First-principles data

Q: What does r²SCAN give for HfAg9 in C2/m?
A: The plasma frequency is 4.52 eV, the RMS Fermi velocity is 6.11 ×10⁵ m/s, the electrical resistivity times electron MFP is 16.0 ×10⁻¹⁶ Ω m², the minimum plasma frequency is 3.95 eV, the maximum plasma frequency is 4.87 eV and the best-axis ρλ is 14.4 ×10⁻¹⁶ Ω m².

Task: estimate the r²SCAN result for MgFe₆Ge₄ in R3̄m, rhombohedral.
Answer: plasma frequency 1.93 eV, RMS Fermi velocity 2.38 ×10⁵ m/s, electrical resistivity times electron MFP 37.1 ×10⁻¹⁶ Ω m², minimum plasma frequency 1.11 eV, maximum plasma frequency 2.23 eV and best-axis ρλ 30.1 ×10⁻¹⁶ Ω m²

Task: estimate the r²SCAN result for Sr5Zn in C2/m.
Answer: plasma frequency 2.10 eV, RMS Fermi velocity 3.10 ×10⁵ m/s, electrical resistivity times electron MFP 39.6 ×10⁻¹⁶ Ω m², minimum plasma frequency 1.80 eV, maximum plasma frequency 2.24 eV and best-axis ρλ 34.8 ×10⁻¹⁶ Ω m²

Task: estimate the r²SCAN result for V₂WMo₂ in C2/m, monoclinic.
Answer: plasma frequency 5.64 eV, RMS Fermi velocity 5.76 ×10⁵ m/s, electrical resistivity times electron MFP 9.70 ×10⁻¹⁶ Ω m², minimum plasma frequency 5.25 eV, maximum plasma frequency 5.97 eV and best-axis ρλ 8.94 ×10⁻¹⁶ Ω m²

Task: estimate the r²SCAN result for Rh5Ir in Amm2.
Answer: plasma frequency 7.13 eV, RMS Fermi velocity 4.27 ×10⁵ m/s, electrical resistivity times electron MFP 4.44 ×10⁻¹⁶ Ω m², minimum plasma frequency 6.33 eV, maximum plasma frequency 7.91 eV and best-axis ρλ 3.42 ×10⁻¹⁶ Ω m²

Q: What does r²SCAN give for Ti₄InSb in C2/m, monoclinic?
A: The plasma frequency is 2.39 eV, the RMS Fermi velocity is 2.18 ×10⁵ m/s, the electrical resistivity times electron MFP is 21.4 ×10⁻¹⁶ Ω m², the minimum plasma frequency is 1.89 eV, the maximum plasma frequency is 3.03 eV and the best-axis ρλ is 14.9 ×10⁻¹⁶ Ω m².

Q: What does r²SCAN give for Zr₂TaCu₆ in P6/mmm, hexagonal?
A: The plasma frequency is 4.71 eV, the RMS Fermi velocity is 5.36 ×10⁵ m/s, the electrical resistivity times electron MFP is 12.6 ×10⁻¹⁶ Ω m², the minimum plasma frequency is 3.92 eV, the maximum plasma frequency is 5.98 eV and the best-axis ρλ is 8.27 ×10⁻¹⁶ Ω m².

Task: estimate the r²SCAN result for LaRhSn₅ in P4/mmm, tetragonal.
Answer: plasma frequency 4.19 eV, RMS Fermi velocity 5.40 ×10⁵ m/s, electrical resistivity times electron MFP 16.8 ×10⁻¹⁶ Ω m², minimum plasma frequency 3.68 eV, maximum plasma frequency 4.43 eV and best-axis ρλ 15.5 ×10⁻¹⁶ Ω m²

Q: What does r²SCAN give for MnCo₅Ga₄ in P4/mmm, tetragonal?
A: The plasma frequency is 3.91 eV, the RMS Fermi velocity is 4.39 ×10⁵ m/s, the electrical resistivity times electron MFP is 14.9 ×10⁻¹⁶ Ω m², the minimum plasma frequency is 2.29 eV, the maximum plasma frequency is 4.51 eV and the best-axis ρλ is 11.3 ×10⁻¹⁶ Ω m².

Q: What does r²SCAN give for YCuAgSi₂ in I4̄m2, tetragonal?
A: The plasma frequency is 4.58 eV, the RMS Fermi velocity is 8.39 ×10⁵ m/s, the electrical resistivity times electron MFP is 20.2 ×10⁻¹⁶ Ω m², the minimum plasma frequency is 4.27 eV, the maximum plasma frequency is 4.73 eV and the best-axis ρλ is 20.2 ×10⁻¹⁶ Ω m².

Task: estimate the r²SCAN+rVV10 result for In₂Sn₂Bi₃ in Cmmm, orthorhombic.
Answer: plasma frequency 7.78 eV, RMS Fermi velocity 11.5 ×10⁵ m/s, electrical resistivity times electron MFP 9.91 ×10⁻¹⁶ Ω m², minimum plasma frequency 7.50 eV, maximum plasma frequency 8.19 eV and best-axis ρλ 9.25 ×10⁻¹⁶ Ω m²

Task: estimate the r²SCAN result for C40 TaSi2 in P6422.
Answer: plasma frequency 3.65 eV, RMS Fermi velocity 4.91 ×10⁵ m/s, electrical resistivity times electron MFP 19.7 ×10⁻¹⁶ Ω m², minimum plasma frequency 3.34 eV, maximum plasma frequency 4.20 eV and best-axis ρλ 19.5 ×10⁻¹⁶ Ω m²
Experiment gives TaSi2 (P6422) a plasma energy of 2.6 eV (optical).

Task: estimate the r²SCAN result for ZrTa₃Co₂ in Fmm2, orthorhombic.
Answer: plasma frequency 2.98 eV, RMS Fermi velocity 2.45 ×10⁵ m/s, electrical resistivity times electron MFP 15.0 ×10⁻¹⁶ Ω m², minimum plasma frequency 2.62 eV, maximum plasma frequency 3.22 eV and best-axis ρλ 12.9 ×10⁻¹⁶ Ω m²

Q: What does r²SCAN give for La₂Ru₂Ge in C2/c, monoclinic?
A: The plasma frequency is 1.48 eV, the RMS Fermi velocity is 2.36 ×10⁵ m/s, the electrical resistivity times electron MFP is 60.2 ×10⁻¹⁶ Ω m², the minimum plasma frequency is 1.42 eV, the maximum plasma frequency is 1.55 eV and the best-axis ρλ is 53.3 ×10⁻¹⁶ Ω m².

Task: estimate the r²SCAN result for Rb₂Pd₂US₄ in C2/m, monoclinic.
Answer: plasma frequency 0.77 eV, RMS Fermi velocity 1.77 ×10⁵ m/s, electrical resistivity times electron MFP 161 ×10⁻¹⁶ Ω m², minimum plasma frequency 0.17 eV, maximum plasma frequency 1.16 eV and best-axis ρλ 71.5 ×10⁻¹⁶ Ω m²

Task: estimate the r²SCAN result for Ca₃Ni₆PdB₂ in R3̄m, rhombohedral.
Answer: plasma frequency 2.52 eV, RMS Fermi velocity 3.99 ×10⁵ m/s, electrical resistivity times electron MFP 32.9 ×10⁻¹⁶ Ω m², minimum plasma frequency 2.09 eV, maximum plasma frequency 3.22 eV and best-axis ρλ 22.0 ×10⁻¹⁶ Ω m²